Calculations on CaAlSiH in P3m1 with r²SCAN yield a hole mass (in the ab plane) of 0.42 m_e and a hole mass (along c) of 0.49 m_e. Calculations on CaBeSi2O6 in C2/c with r²SCAN yield a hole mass (at 16° from the normal to the bc plane) of 1.7 m_e, a hole mass (at 16° from c) of 6.0 m_e and a hole mass (along b) of 9.3 m_e. Calculations on Tl3Mg2USe6 in C2/m, No. 12 with r²SCAN+rVV10 yield a hole mass (normal to the ab plane) of 0.42 m_e, a hole mass (along a) of 2.4 m_e and a hole mass (along b) of 2.7 m_e. Calculations on SrCaYBiO6 in P-4n2, No. 118 with r²SCAN yield a hole mass (in the ab plane) of 2.0 m_e and a hole mass (along c) of 4.5 m_e. With r²SCAN, we obtain for Tl2UF8 in I4/mmm, No. 139 a hole mass (in the ab plane) of 1.6 m_e and a hole mass (along c) of 1.3 m_e. Calculations on HgZrSe2 in R-3m, No. 166 with r²SCAN+rVV10 yield a hole mass (in the ab plane) of 0.80 m_e and a hole mass (along c) of 0.15 m_e. Calculations on Na2MnBr6 in P2_1/c, No. 14 with r²SCAN+U+rVV10 yield a hole mass (at 13° from c) of 1.7 m_e, a hole mass (along b) of 3.2 m_e and a hole mass (at 13° from the normal to the bc plane) of 4.6 m_e. Calculations on Ba2Ag2SeSF2 in P4mm, No. 99 with r²SCAN yield a hole mass (in the ab plane) of 0.70 m_e. With r²SCAN+U, we obtain for ScMoO4 in Pbcn a hole mass (along a) of 1.8 m_e and a hole mass (along b) of 2.5 m_e. With r²SCAN+U+rVV10, we obtain for KNiIrCl6 in P312, No. 149 a hole mass (in the ab plane) of 5.8 m_e and a hole mass (along c) of 7.6 m_e. With r²SCAN+rVV10, we obtain for C22H27Cl2NSn in C2 a hole mass (at 12° from the normal to the ab plane) of 5.8 m_e, a hole mass (along b) of 11 m_e and a hole mass (at 12° from a) of 13 m_e. With r²SCAN, we obtain for NaAg2AsO4 in I-42m, No. 121 a hole mass (in the ab plane) of 3.8 m_e and a hole mass (along c) of 25 m_e. With r²SCAN, we obtain for CsRb2Ca2F7 in I4/mmm, No. 139 a hole mass (in the ab plane) of 12 m_e. Calculations on Ag2BiInS4 in Pmn2_1, No. 31 with r²SCAN+rVV10 yield a hole mass (along b) of 0.65 m_e, a hole mass (along a) of 1.2 m_e and a hole mass (along c) of 1.5 m_e. With r²SCAN, we obtain for IrAsSe in Pca2_1, No. 29 a hole mass (along a) of 0.55 m_e, a hole mass (along c) of 0.61 m_e and a hole mass (along b) of 0.64 m_e. Calculations on TbCl2F in C2/c with r²SCAN yield a hole mass (at 3° from c) of 0.81 m_e, a hole mass (along b) of 9.6 m_e and a hole mass (at 3° from the normal to the bc plane) of 13 m_e.